DFT results

tetragonal TiCuGa2 [P4/mmm, tetragonal] by PET-OMAD-S (machine-learned potential) → cell volume V 56.09 Å³, number of atoms in the cell 4
triclinic MnFeSnSe3 [P-1, triclinic] by r2SCAN+rVV10 → cell volume V 278.9 Å³, number of formula units Z 2
orthorhombic CaF2 [Pmc21, orthorhombic] by PBE+D4 → cell volume V (Z = 2) 88.16 Å³
B5AlP4As2 [Cm] by r²SCAN → cell volume V 329.2 Å³, number of formula units Z 2